First-principles data

Compound, Symmetry, System, Theory, Remark, Result
cubic AgPd₂S₄ (silver palladium sulfide), #227, -, DFT-r2SCAN, -, calculated energy band gap 0.00 eV
orthorhombic LaRuB (lanthanum ruthenium boride), #62, -, DFT-r2SCAN, -, volume 19.6 Å^3/atom
Ge5OSe4, P21/m, -, r2SCAN+rVV10, -, volume 22.2 Å^3/atom
orthorhombic LiMgCrO₄ (lithium magnesium chromium oxide), #63, -, r2SCAN+U, -, m*_DOS (electrons) 9.9 mₑ; effective density of states in the conduction band at 300 K 7.8e+20 cm^-3; separation between the lowest conduction band and the next one of the same spin 0.02 eV; mh* 18 mₑ; mh* (DOS) 14 mₑ; effective density of states in the valence band at 300 K 1.3e+21 cm^-3
film of SiO₂ on Al₀.₇₅In₀.₂₅N(0001), -, -, r2SCAN with dielectric-dependent hybrid r2SCAN band edges, a learned potential made the glass; this method missed its lab check, hole tunneling barrier 1.79 eV; CBM of the insulator above the VBM of the semiconductor 7.88 eV
rhombohedral RbYbS₂ (rubidium ytterbium sulfide), #166, -, r2SCAN+rVV10, -, S NQCC (absolute value) 2.75 MHz; highest ν_NQR(S) 1.38 MHz
monoclinic SnNbF₆ (tin niobium fluoride), #12, -, r2SCAN+rVV10, -, crystallographic density Dx 4.98 g/cm³; energy above the convex hull of competing phases 14 meV atom⁻¹; E_coh 4.93 eV/atom
monoclinic SrLa₅Te₆ (strontium lanthanum telluride), #12, -, r2SCAN+rVV10, -, Vzz(Sr) -0.21 ×10²¹ V/m²; Sr quadrupolar asymmetry parameter ηQ 0.61; Sr NQCC (absolute value) 1.55 MHz; highest ν_NQR(Sr) 0.251 MHz
monoclinic Al₂SeSCl₂, #6, -, AFQMC, -, E_coh 4.056 eV/atom
tetragonal MgCd₂ZnTe₄ (magnesium cadmium zinc telluride), #82, -, r2SCAN+rVV10, -, crystallographic density Dx 5.26 g/cm³; energy above the convex hull of competing phases 8 meV atom⁻¹; E_coh 2.66 eV/atom
monoclinic Hf₃₆In₁₈CN₁₈, #8, no spin, DFT-r2SCAN, -, crystallographic density Dx 11.92 g/cm³; E_coh 6.13 eV/atom; D(EF) 0.328 per eV per atom
orthorhombic Sc₅SbS₄, #71, -, DFT-r2SCAN, -, S 3p orbital occupancy per atom 4.8; occupied S 3p band centre relative to EF -5.53 eV
NiPdF6, Fm-3m, -, r2SCAN+U, -, distance to the convex hull 91 meV atom⁻¹; crystallographic density Dx 3.96 g/cm³
tetragonal Y-Pd-Au compound Y₃Pd₇Au₂, #123, -, r2SCAN+rVV10, -, formation enthalpy -0.90 eV/atom
cubic NaCeOsH₆ (sodium cerium osmium hydride), #216, -, DFT-r2SCAN, -, effective density of states in the valence band at 300 K 2.1e+21 cm^-3; VB1–VB2 splitting in the spin channel of the VBM 1.58 eV; separation of the valence-band edges of the two spin channels 1.57 eV
monoclinic RbAg₃S₂ (rubidium silver sulfide), #12, "Cl_S defect, site 4i at 0.48 0 0.77", DFT-HSE06, -, (0/+1) thermodynamic transition level above the valence band edge 1.12 eV; (0/+1) thermodynamic transition level below the conduction band edge 0.02 eV